DFT results

r2SCAN predicts that Ca₄Th₃UN₈ (R3̄m) has a unit-cell volume (hexagonal axes, Z = 3) of 783.8 Å³ and a volume per atom of 16.33 Å³.
PBEsol predicts that MnCoPtNi (Pmmm) has a unit-cell volume of 47.49 Å³ and a number of atoms in the cell of 4.
r2SCAN predicts that Cs2Pb2Br5Cl (I4/mmm) has a unit-cell volume of 817.9 Å³ and a number of formula units Z of 2.
SOGGA predicts that Ru₂Cu (I4/mmm) has a unit-cell volume of 76.52 Å³, a number of formula units Z of 2 and a volume per atom of 12.75 Å³.
r2SCAN+SOC predicts that Mg₃S₂Se (R3m) has a unit-cell volume (hexagonal axes, Z = 3) of 429.3 Å³ and a volume per atom of 23.85 Å³.
r2SCAN predicts that Ga₅N₂PSb₂ (R3m) has a unit-cell volume (hexagonal axes) of 588.6 Å³ and a number of atoms in the cell of 30.
r2SCAN predicts that CuIn₃ (P2₁/m) has a unit-cell volume of 172.5 Å³ and a number of formula units Z of 2.
vdW-DF-C09 predicts that zinc-blende GaAs has a unit-cell volume of 187.7 Å³, a number of formula units Z of 4 and a volume per atom of 23.46 Å³.
r2SCAN gives Ca₃YCuSi₇ (P6̄m2) a unit-cell volume (12 atoms) of 236.5 Å³.
PBEsol predicts that Mg₆In₂N (Fm3̄m) has a unit-cell volume (36 atoms) of 686.4 Å³.
r2SCAN gives Er₄Mg₃Si₂ (Cmmm) a unit-cell volume (Z = 2) of 429.7 Å³.
PBE gives Na₄SnSb₃ (Pmm2) a unit-cell volume of 218.2 Å³, a number of atoms in the cell of 8 and a volume per atom of 27.28 Å³.